{"formula": "MgAgAl", "sg": "Imma", "xc": "r2SCAN meta-GGA", "width of the hyperbolic range of photon energy [eV]": 0.00, "chroma C*": 1, "lightness L*": 88, "redness a*": 1, "yellowness b*": -1, "least plasma energy over polarisations [eV]": 5.34}
{"formula": "SrInN", "sg": "P4/nmm", "xc": "r2SCAN+rVV10, for the best-conducting or the mean polarisation", "remark": "above a zero of ε1 at 2.21 eV that is too damped to count", "energy of the lowest plasmon for the best-conducting or the mean polarisation [eV]": 10.77}
{"formula": "NaPb₂SbS₄", "sg": "C2, No. 5", "xc": "r2SCAN+rVV10", "volume [Å³ per atom]": 24.7}
{"formula": "YTi2Si2", "sg": "I4/mmm", "xc": "DFT (PBE)", "volume [Å³ per atom]": 18.5}
{"formula": "sodium cadmium chloride (NaCdCl₃)", "sg": "R3̄m, No. 166", "xc": "vdW-DF3-opt2", "volume [Å³ per atom]": 26.6}
{"formula": "Ca₆N₃H₂I", "sg": "P3̄m1, No. 164", "xc": "r2SCAN+rVV10", "computed least direct gap [eV]": 2.47}
{"formula": "stannite-type Cu₂ZnSnS₄", "case": "+2.4% biaxial (100) strain at constant perpendicular cell length", "xc": "RPBE", "energy relative to the unstrained cell [meV/atom]": 9.182, "mean in-plane stress, positive in tension [GPa]": 2.671}
{"formula": "Heusler Ni2TiGa", "sg": "Fm-3m", "case": "(110) surface, no spin", "xc": "r2SCAN meta-GGA", "work function [eV]": 4.35}